DFT results

DFT (r2SCAN) run on Y10BC (C2/m) (remark: doubtful: the cell and its end members may not have kept one structure) finished: mixing energy relative to Y5C and Y5B in the R-3m structure = 0.556 meV/atom